Simulation summary

[DFT-r2SCAN] Ag4CdSi2S7 [Cc]: maximum polar-mode LO frequency ω_LO = 577 cm⁻¹
[DFT-r2SCAN] NaBiMoO4(SO4) [I-4]: E above hull = 15 meV atom⁻¹, energy of cohesion = 4.72 eV per atom, mass density = 5.36 g/cc, ΔH_f (incl. SOC) = -1.781 eV per atom
[DFT-r2SCAN] orthorhombic Sr5Zr3F22 [No. 18]: largest longitudinal piezoelectric stress constant = 0.02 C m⁻², maximum longitudinal piezoelectric strain constant = 0.2 pC/N, maximum shear piezoelectric coefficient d = 3.0 pC/N, magnitude of the hydrostatic piezoelectric coefficient d_h = 0.0 pC/N, piezoelectric voltage constant g_33 maximized over crystal orientation = 2.7 mV m/N, maximum thickness-mode electromechanical coupling coefficient k_t² = 0.0 %
[r²SCAN+rVV10] cubic trimanganese silicide [No. 221]: net spin moment = 1.82 Bohr magnetons per atom
[DFT-r2SCAN] Pd2SbTe [P-6m2]: K_0 = 109 GPa
[r²SCANh] triclinic TlBi23Al8O48 [No. 1]: calculated band gap in the presence of spin-orbit coupling = 3.16 eV, mass density = 8.08 g/cc, decomposition energy (negative if stable) = 62 meV atom⁻¹
[DFT-r2SCAN] tetragonal Hf2Ni2Bi [No. 127]: reflectance at a wavelength of 450 nm = 53 %, reflectance at a wavelength of 550 nm = 52 %, reflectance at a wavelength of 633 nm = 56 %, reflectance at a wavelength of 650 nm = 58 %
[r²SCAN+D3(BJ)] hexagonal CsNaSe [No. 187]: ΔE_f = -1.25 eV per atom